Simulation summary

Task: estimate the HSE06 hybrid DFT result for YAl (Cmcm) (remark: doubtful: it relaxed to a cell whose proportions differ from the given one's by over 8%).
Answer: theoretical electronic band gap 0.0 eV

Task: estimate the r2SCAN+rVV10 result for trigonal GeO2(10-11) covered by PdGa(110).
Answer: d_min (film–substrate) 1.87 Å

Q: What does r2SCAN with HSE06 band edges give for the nitrogen self-interstitial in monoclinic calcium aluminum nitride Ca3AlN3 (No. 14) (remark: further charges may be stable)?
A: The zero-phonon line for electron capture in charge state 0 is 2.28 eV, the Franck–Condon relaxation energy on electron trapping by the 0 charge state is 0.79 eV, the average phonon energy for electron capture in charge state 0 is 85 meV, the lower bound on the Huang–Rhys factor S for electron capture in charge state 0 is 9.4, the classical energy barrier to non-radiative electron capture by the defect in charge state 0 is 0.69 eV and the photoluminescence peak energy for radiative recombination of a conduction-band electron with the defect in charge state 0 is 1.48 eV.

Task: estimate the SevenNet-0 (machine-learned potential) result for rhombohedral cadmium mercury sulfide CdHg6S7 (No. 160).
Answer: lowest Γ-point phonon frequency excluding acoustic modes (imaginary reported as negative) 11.34 cm⁻¹